With r2SCAN, we obtain for Pd<sub>6</sub>AuSn [C2/m, No. 12] an absorptive part of the interband relative permittivity at 3 eV of 10 and an absorptive part of the interband relative permittivity at 5 eV of 5.6.
Calculations on La<sub>6</sub>Al<sub>2</sub>SiSe<sub>14</sub> [P3, No. 143] with r²SCAN+rVV10 yield a 5d orbital population per La atom (occupied states) of 1.8, a 4f orbital population per La atom (occupied states) of 0.2, an occupied La 4f band center relative to the valence band maximum of -1.42 eV, a 3p orbital population per Al atom (occupied states) of 1.7, a 3p orbital population per Si atom (occupied states) of 2.3 and a 4p orbital population per Se atom (occupied states) of 4.6.
With r²SCAN+U, we obtain for Ba4Bi3FeO12 [Im-3m] a colour parameter L* of 52, a CIELAB a* of -1, a b* (CIELAB color) of -2 and a chroma in the CIE L*a*b* colour space of 2.
Calculations on Mg<sub>2</sub>MnIn<sub>3</sub>S<sub>8</sub> [C2/m, No. 12] with r2SCAN yield a G of 26.1 GPa, an E-modulus of 69.7 GPa, a Poisson ratio of 0.34, a theoretical density of 3.83 g cm⁻³, a K of 70.7 GPa and a universal anisotropy index A^U of 1.5.
Calculations on TiRh<sub>2</sub>Al<sub>8</sub> [Immm, No. 71] with r2SCAN yield an absorptive part of the interband relative permittivity at 0.5 eV of 36, an absorptive part of the interband relative permittivity at 0.75 eV of 36, an absorptive part of the interband relative permittivity at 1 eV of 23, an absorptive part of the interband relative permittivity at 1.25 eV of 20, an absorptive part of the interband relative permittivity at 1.5 eV of 24 and an absorptive part of the interband relative permittivity at 2 eV of 21.
With r2SCAN, we obtain for MgZrP<sub>2</sub> [R-3m, No. 166] a plasma energy of 2.47 eV, a square root of the mean-square Fermi velocity of 5.48 ×10⁵ m/s, a figure of merit ρ<sub>0λ</sub> of 45.2 ×10⁻¹⁶ Ω m², a smallest principal plasma frequency of 2.29 eV, a maximum plasma energy ħω_p of 2.55 eV and a resistivity–mean free path product along the best axis of 42.7 ×10⁻¹⁶ Ω m².
Calculations on LiLuO2 [Pnma] with r2SCAN yield an optical dielectric constant calculated with r2SCAN of 3.60.
Calculations on MgFeGe2O6 [P21/c] with r²SCAN+U yield a VB1–VB2 splitting in the spin channel of the VBM of 0.00 eV.
Calculations on Pt<sub>7</sub>Ge<sub>2</sub>B<sub>2</sub> [Cmmm, No. 65] with r2SCAN yield a volume-normalized absorption cross section of a small nanosphere in water (400–700 nm) of 14 μm²/μm³ and a volume-normalized absorption cross section of a small nanosphere in water (700–1350 nm) of 4.3 μm²/μm³.
Calculations on Gd<sub>2</sub>ZrO<sub>5</sub> [Cmcm, No. 63] with r2SCAN yield a frequency of the softest optical mode at the Brillouin-zone center of 82 1/cm.
Calculations on Mg<sub>3</sub>Rh<sub>2</sub>Sn<sub>2</sub> [R-3m, No. 166] with r2SCAN yield a G of 33.1 GPa, an E-modulus of 89.3 GPa, a Poisson ratio of 0.35, a theoretical density of 6.62 g cm⁻³, a K of 93.0 GPa and a universal anisotropy index A^U of 1.0.
With r²SCAN with HSE06 band edges, we obtain for a Pd-on-Cu antisite defect in CuPdSbS<sub>3</sub> [P2<sub>1</sub>2<sub>1</sub>2<sub>1</sub>, No. 19] (in the growth that favours it most) a formation energy at the VBM for charge state 0 of 1.04 eV and a formation energy at the VBM for charge state -1 of 1.82 eV.
With r²SCAN+U, we obtain for AgNiF<sub>6</sub> [P2<sub>1</sub>/c, No. 14] an out-of-plane hole effective mass (⊥ ab) of 0.69 m₀, a m<sub>h</sub>* along b of 2.4 m₀ and a hole effective mass along the a axis of 2.5 m₀.
With r2SCAN, we obtain for BaRhPdSn<sub>2</sub> [P4/nmm, No. 129] an unscreened plasma frequency of 4.0 eV, an rms Fermi velocity of 0.58 ×10⁶ m/s, a spin-summed density of states at the Fermi energy of 0.43 per eV per atom, an Eliashberg coupling constant λ of 0.35, an electron-phonon coupling parameter for transport of 0.34 and a phonon energy ħω where cumulative λ<sub>tr</sub>(ω) reaches λ<sub>tr</sub>/2 of 9.4 meV.
Calculations on Na<sub>2</sub>Pb<sub>2</sub>OsO<sub>6</sub> [C2/m, No. 12] with r2SCAN yield a μ<sub>0M</sub> of 0.13 T and a degree of spin polarisation at the Fermi energy of 100 %.
Calculations on SrCd<sub>2</sub>Sn<sub>2</sub> [I4/mmm, No. 139] with PBEsol yield an atomic volume of 28 A^3/atom.
Calculations on La<sub>4</sub>RuAu [C2/c, No. 15] with r²SCAN+SOC (remark: doubtful: it includes the strain energy of another functional's geometry) yield a formation energy from the elements of -0.5 eV atom⁻¹.
Calculations on IrO<sub>2</sub>(110)/MgO(100) with r²SCAN+rVV10 (remark: this method failed a lab check: work of separation) yield a work of separation of 1.02 J/m^2.
Calculations on LuBiO<sub>3</sub> [Pnma, No. 62] with r2SCAN yield an rms displacement u<sub>rms</sub> of O along [100] at T = 298 K of 0.091 Å, a r.m.s. amplitude of vibration of oxygen parallel to the b axis at 298 K of 0.096 Å and an rms displacement of O along c at 298 K of 0.087 Å.
Calculations on GaAl3O6 [R-3] (at 300 K) with r2SCAN yield a force from third-order IFCs as % of that from second-order IFCs at classical thermal displacements of 11, a percentage share of four-phonon interactions in the scattering of heat-conducting phonons of 3 and a wave-like tunneling share of κ<sub>L</sub> in percent of 4.
Calculations on Ca<sub>3</sub>Cu<sub>4</sub>Zn<sub>2</sub> [C2/m, No. 12] with r2SCAN yield a mean Ca Bader volume of 15.3 Å3, a mean Cu Bader volume of 21.8 Å3 and a mean Zn Bader volume of 22.1 Å3.
With r2SCAN, we obtain for Ni<sub>2</sub>As [P4/nmm, No. 129] a plasma energy of 5.04 eV, a square root of the mean-square Fermi velocity of 3.69 ×10⁵ m/s, a figure of merit ρ<sub>0λ</sub> of 7.83 ×10⁻¹⁶ Ω m², a smallest principal plasma frequency of 4.66 eV, a maximum plasma energy ħω_p of 5.22 eV and a resistivity–mean free path product along the best axis of 7.44 ×10⁻¹⁶ Ω m².
With r2SCAN, we obtain for CoNiIr [Cmcm, No. 63] a Fermi-level DOS including spin-orbit effects of 1.02 per eV per atom and a binding energy per atom relative to free atoms (SOC included) of 5.15 eV atom⁻¹.
Calculations on an I atom occupying a Te lattice site (site 2 of 3) in Ti<sub>2</sub>Pt<sub>2</sub>Se<sub>5</sub>Te<sub>3</sub> [P3m1, No. 156] (1 in 9) with HSE06+D3(BJ) (remark: doubtful: the run may have ended in a false, metastable or unconverged electronic or spin state) yield a total magnetic moment per cell of 0.541 μB and a maximum local spin moment of 0.182 μB.
With r2SCAN, we obtain for ZnAl4As4Se [R3m] (at 300 K) a force from third-order IFCs as % of that from second-order IFCs at classical thermal displacements of 16, a percentage share of four-phonon interactions in the scattering of heat-conducting phonons of 12 and a wave-like tunneling share of κ<sub>L</sub> in percent of 0.00.
Calculations on a slab model of the (11-20) surface of Y<sub>2</sub>PtTe (about 10 Å thick (on the ordered crystal's own axes), with Pd for the outermost Pt) with r2SCAN yield an electron work function of 3.3 eV.
With HSE06, we obtain for BaNi<sub>2</sub>S<sub>4</sub> [P2<sub>1</sub>/m, No. 11] a calculated band gap of 2.0 eV.
With r2SCAN, we obtain for MnP-type molybdenum monoarsenide a first moment of the normalized molybdenum partial phonon density of states of 184 1/cm and a first moment of the normalized arsenic partial phonon density of states of 201 1/cm.
With r²SCAN+rVV10 with HSE06 band edges, we obtain for a Tm atom occupying a Sb lattice site in Ba<sub>2</sub>InSbSe<sub>5</sub> [Cmc2<sub>1</sub>, No. 36] (in the growth that favours it most) (remark: By its imaginary polar vibration the perfect crystal would distort at 0 K, and these numbers are for the undistorted form) a formation energy at the VBM for charge state +2 of 0.65 eV and a formation energy at the VBM for charge state 0 of -0.04 eV.
With MACE-MPA-0 (machine-learned potential), we obtain for ScCuSe<sub>2</sub> [P-42<sub>1</sub>m, No. 113] (on the lattice of ScCuS2) a lowest optical-branch frequency at the BZ center (negative for an imaginary mode) of 66.21 1/cm.
With r2SCAN, we obtain for MgGe2 [P6/mmm] a formation energy from the elements of 0.2 eV atom⁻¹.
Calculations on NiCoSe<sub>4</sub> [P2/m, No. 10] with r²SCAN+rVV10 yield a Co NQCC (absolute value) of 23.9 MHz and a maximum cobalt nuclear quadrupole resonance (NQR) frequency of 5.12 MHz.